Calculated properties

| Formula | Symmetry | Case | Theory | Remark | Result |
|---|---|---|---|---|---|
| ZrNI/PbI2 bilayer | - | - | r2SCAN+rVV10 with HSE06 band edges | - | conduction band discontinuity ΔEc (positive if higher in ZrNI) 0.0455 eV |
| In3 K1 S5 | C2/m | - | r²SCAN | - | centre of gravity of the occupied S 3p states with respect to the top of the valence band -1.84 eV |
| Ac1 Br1 O1 | P4/nmm | - | r²SCAN | - | bulk modulus K 55 GPa |
| Ag1 F11 Pd1 Zr2 | C2/m | neutral point defect V_{Zr}, Zr-rich | r²SCAN | - | formation energy before geometry optimization 20.93 eV |
| ekanite (Ca2ThSi8O20) | - | point defect Li_{Ca} | r2SCAN with HSE06 band edges | further charges may be stable | trap level Et − Ev (0/-) 2.08 eV; trap depth Ec − Et (0/-) 4.71 eV |
| Co1 Rh1 Sn2 Sr1 | P4/nmm | - | BEEF-vdW | - | calculated band gap 0.00 eV |
| Li2 N4 Np1 U1 | I-4m2 | - | r²SCAN | - | me* in the ab plane 8.1 m_0; me*[001] 11 m_0 |
| Ca5Al2Sb6 | Pbam | Sn on Sb's site, site 4h at 0.02 0.4 0.5 | r2SCAN+rVV10 with HSE06 band edges | - | photoluminescence linewidth at 300 K for recombination of a conduction-band electron with the defect in charge state 0 0.20 eV |
| La3 Sn1 Zn2 | P4/mmm | on the lattice of La3Zn2Al | SCAN | - | electronic DOS in a window of about ±0.2 eV centered on the Fermi energy 0.845 states/eV per atom |
| CaMgAgGa | F-43m | - | HSE06 | - | electronic DOS in a window of about ±0.4 eV centered on the Fermi energy 0.380 states/eV per atom |
| amorphous B–C–H (11 at.% B, 40 at.% C and 49 at.% H, density 1.324 g/cm³) | - | - | r2SCAN+rVV10 | a learned potential made the glass | p 0.9 GPa |
| Bi4 In1 Se7 | P-3m1 | - | r2SCAN+rVV10 | - | average Bader charge of Bi 1.07 e; average Bader charge of In 0.98 e; average Bader charge of Se -0.75 e |
| Ir1 Pt1 | P4/nmm | - | PBEsol | - | lowest optical phonon frequency at Γ (imaginary shown as negative) 89.32 1/cm |
| Ag3 Cl6 Li1 Na2 | C2/m | - | r²SCAN | - | heat of formation -1.35 eV atom⁻¹ |
| Ga3 Ni1 Pt4 Y2 | P-4m2 | - | r²SCAN | - | imaginary part of the interband dielectric function at 3 eV 7.9; imaginary part of the interband dielectric function at 5 eV 7.7 |
| Li4 Pm1 Te8 Tm3 | R-3m | - | r2SCAN+rVV10 shifted to the HSE06 gap | - | index of refraction at 589 nm for light polarized perpendicular to the c-axis 3.25; n (E ∥ c, λ = 589 nm) 2.97 |
| MoSi2C3 | P3m1 | - | PBEsol | - | heat of formation 0.11 eV atom⁻¹ |
| Bi2 Br1 O4 Tb1 | P4/mmm | point defect Se_{Br}, in the growth that favours it most | r2SCAN with HSE06 band edges | - | ΔHf (EF = E_VBM + Eg/2) 0.44 eV |
| Bi1 S2 | C2/m | (31-2)-oriented surface, terminated by S over S and S, from the bulk band edges | r2SCAN+rVV10 | - | surface electron affinity χ 3.97 eV |
| Cu1 Sb2 | Pnnm | recoil-free γ-ray resonance absorption by antimony-121 | r²SCAN | - | Sb isomer shift relative to InSb -2.13 mm/s; eQV_zz(Sb) -3.24 mm/s; Sb-site Vzz 7.39 ×10²¹ V/m²; antimony electric field gradient (EFG) asymmetry parameter 0.59 |
| Co2 Eu1 Si2 | I4/mmm | - | r²SCAN | - | absorption cross section per unit volume of a small sphere in water from 400 to 700 nm 18 μm²/μm³; absorption cross section per unit volume of a small sphere in water from 700 to 1350 nm 7.6 μm²/μm³ |
| Cl4 H1 Li5 | I4/mmm | +2% uniaxial strain along [110] | HSE06+BSE | - | lowest direct exciton binding energy 1.135 eV; optical gap (lowest bright exciton) 4.679 eV; refractive index at 589 nm including excitonic effects 1.909 |
| Ca1 Hf4 Se8 | R-3m | - | HSE06 | - | calculated band gap 0.00 eV |
| Fm-3m TbAs(100)/P6_3/mmc LiNbO2(0001) | - | - | r2SCAN+rVV10 | - | minimum interfacial distance 2.53 Å; dipole-induced potential shift at the interface 2.41 eV |